Simulation summary

Compound	Symmetry	Case	Method	Result
TaWH3	P4/nmm, no. 129	element: H	a learned potential, harmonic, on a structure that the potential relaxed and DFT didn't	lowest optical phonon at Γ (negative if imaginary) by a learned potential 69 cm⁻¹; highest phonon at Γ without the LO shift by a learned potential 1402 cm⁻¹; lowest phonon among the waves that double the cell (negative if imaginary) by a learned potential 38 cm⁻¹; most imaginary phonon (negative, or 0 if there is none) by a learned potential 0 cm⁻¹; top of the phonon spectrum by a learned potential 1459 cm⁻¹; mean phonon frequency by a learned potential 834 cm⁻¹
LiWO4H	P-1, no. 2	-	a learned potential, harmonic, on a structure that the potential relaxed and DFT didn't	lowest optical phonon at Γ (negative if imaginary) by a learned potential 86 cm⁻¹; highest phonon at Γ without the LO shift by a learned potential 3403 cm⁻¹; lowest phonon among the waves that double the cell (negative if imaginary) by a learned potential 24 cm⁻¹; most imaginary phonon (negative, or 0 if there is none) by a learned potential -23 cm⁻¹; top of the phonon spectrum by a learned potential 3507 cm⁻¹